First-principles data

1. 3R-silver iron oxide, (01-12) surface, terminated by O over AgFe, from the bulk band edges: r²SCAN+U surface ionization energy 5.59 eV
2. rhombohedral TiTa4 [R-3m]: PBEsol+DMFT at 600 K with a fixed double counting, paramagnetic paramagnet's gap by DMFT 0.0 eV, mass enhancement by DMFT 1.06, electronic heat capacity coefficient γ by DMFT, per formula unit 19.3 mJ/(mol K²), largest instantaneous local moment along one axis by DMFT 1.62 μB, paramagnet's largest lasting local moment along one axis by DMFT 0.23 μB
3. orthorhombic Rb2CrSe3 [Cmcm]: r²SCAN+rVV10 net moment 0.33 μB per atom
4. tetragonal La3O4At [P4/mmm]: r2SCAN calculated least direct gap 3.35 eV, calculated band gap with spin-orbit coupling 2.79 eV, calculated least direct gap with spin-orbit coupling 2.96 eV
5. orthorhombic Cu2AsS3 [Cmc21]: r2SCAN field gradient Vzz (Cu) 2.80 ×10²¹ V/m², field gradient's asymmetry (Cu) 0.89, quadrupole coupling size (Cu) 14.9 MHz, highest NQR line (Cu) 8.37 MHz, field gradient Vzz (As) -15.6 ×10²¹ V/m², field gradient's asymmetry (As) 0.20
6. SrIn6Sn5 [Immm]: r2SCAN colour CIELAB (L*) 92, colour CIELAB (a*) -1, colour CIELAB (b*) -1, colour CIELAB (C*) 1
7. Zr2Ga on BAs(001): r2SCAN interface energy 0.25 J/m²
8. tetragonal ZrMnCoP2 [I-4m2]: r2SCAN nearest neighbours (Co–P) 2.19 Å, nearest neighbours (Mn–P) 2.19 Å, nearest neighbours (Zr–P) 2.87 Å
9. orthorhombic Sc2AuAl3 [Pmm2]: r2SCAN interband ε2 (3 eV) 13, interband ε2 (5 eV) 9.4
10. cubic Ga3AlSb4 [P-43m], Sb_i: r²SCAN+rVV10 with HSE06 band edges unpaired electrons (charge +1) 0.00, unpaired electrons (charge 0) 1, unpaired electrons (charge -1) 0.00
11. trigonal CsAgAl2Br8 [P-3]: r²SCAN+rVV10 energy above hull 0.0 meV/atom, cohesive energy 3.26 eV/atom, density 4.11 g/cm³
12. monoclinic Y3CuTe5 [Cm], (010) surface: r2SCAN surface energy 0.64 J/m²
13. monoclinic MgGa4O7 [C2/c], conduction electrons: r²SCAN+SOC Seebeck coefficient at 600 K (doping 1e+18 per cm³) -441 μV/K, Seebeck coefficient at 600 K (doping 1e+19 per cm³) -248 μV/K, Seebeck coefficient at 600 K (doping 1e+20 per cm³) -90 μV/K
14. Y3ScC2Te2 [P3m1]: r2SCAN states at Fermi level with spin-orbit coupling 0.12 per eV per atom
15. HfZrMoPd [P4mm]: r2SCAN resistivity at 300 K 20.1 μΩ cm
16. monoclinic NdCrOS2 [C2/m], at 600 K: r2SCAN median free path (heat carriers) 21 nm, median speed (heat carriers) 2.8 km/s, median lifetime (heat carriers) 7.1 ps
17. triclinic Na2Cu3Ge4O12 [P-1]: r2SCAN rms displacement at 298 K (Ge, a) 0.075 Å, rms displacement at 298 K (Ge, b) 0.086 Å, rms displacement at 298 K (Ge, c) 0.079 Å, rms displacement at 298 K (O, a) 0.100 Å, rms displacement at 298 K (O, b) 0.110 Å, rms displacement at 298 K (O, c) 0.103 Å
18. Hf4InC2Te [P-6m2]: r2SCAN states at the Fermi level per eV per atom of its element (Hf 5d) 0.24, states at the Fermi level per eV per atom of its element (In 5s) 0.022, states at the Fermi level per eV per atom of its element (In 5p) 0.087, states at the Fermi level per eV per atom of its element (C 2p) 0.024, states at the Fermi level per eV per atom of its element (Te 5s) 0.001, states at the Fermi level per eV per atom of its element (Te 5p) 0.089
19. orthorhombic La4NiBr5 [Immm]: HSE06 sizes of the largest moments within atomic spheres (La) 0.25 μB, sizes of the largest moments within atomic spheres (Ni) 0.15 μB
20. orthorhombic Al5Sb3Po3 [Pmm2]: r²SCAN+rVV10 calculated least direct gap with spin-orbit coupling 0.46 eV
21. tetragonal AlSnNbO6 [P42nm]: r²SCAN with the gap of HSE06, with independent particles film's extinction coefficient k at 193 nm 1.28, film's refractive index n at 193 nm 1.84
22. Bi2In3S7 [Cmc21]: r²SCAN+rVV10 mean Bader charge (Bi) 1.37 e, mean Bader charge (In) 1.29 e, mean Bader charge (S) -0.94 e
23. tetragonal Sc2RhPd [P4/mmm]: r2SCAN wavelength (dip in reflectance) 410 nm, reflectance (dip in reflectance) 26 %
24. tetragonal SrGaAlS4 [P4/nbm], Ga_Al: DD-RSH-CAM transition level above valence band (+1/0) 0.10 eV, transition level below conduction band (+1/0) 4.56 eV
25. BaSr11Al4O16F4 [P422], at 300 K: r2SCAN cubic forces at classical thermal displacements percent of harmonic 15, four phonon percent of heat carrying phonons scattering 21, tunnelling percent of conductivity 37
26. orthorhombic TiGeO4 [Cmmm], hole-type charge carriers: r²SCAN+SOC highest power factor over relaxation time (300 K) 5.5 ×10¹⁰ W/(m K² s), highest power factor over relaxation time (600 K) 15 ×10¹⁰ W/(m K² s), highest power factor over relaxation time (900 K) 28 ×10¹⁰ W/(m K² s)
27. ScPd6Si4 [P-6m2], (20-21) surface: r2SCAN surface energy 1.34 J/m²
28. rhombohedral Sc8C3S4F [R-3m]: r2SCAN electrons per atom (filled shells, F 2p) 5.6, band centre from the Fermi level (filled shells, F 2p) -9.20 eV
29. BaAgCuS2 [Cmme]: r2SCAN electron density of states mass 1.2 m_e, effective density of conduction states at 300 K 3.2e+19 per cm³, distance to the next conduction band 0.48 eV, hole mass 0.76 m_e, hole density of states mass 0.81 m_e, effective density of valence states at 300 K 1.8e+19 per cm³
30. tetragonal Fe3NiAl4 [P4/mmm], (100) surface, terminated by a half-occupied layer of Al over Fe3Ni: r2SCAN surface energy 2.10 J/m²
31. orthorhombic LaPd [Pnma], Zr_La, 12.5% Zr: r2SCAN lattice constant a 7.309 Å, lattice constant b 4.741 Å, lattice constant c 5.696 Å, mean distance from the doped site to its 7 nearest neighbours 2.895 Å, change in volume per atom -3.450 %
32. monoclinic FeAs2O7 [C2]: HSE06 sizes of the largest moments within atomic spheres (Fe) 3.58 μB